Simulation summary

Crystal, Space group, Method, Calculated energy band gap [eV]
InGeO3, P-31m, GW (G0W0@r2SCAN), 3.52
TaLi5Zn4, P4/mmm, r2SCAN, 0.00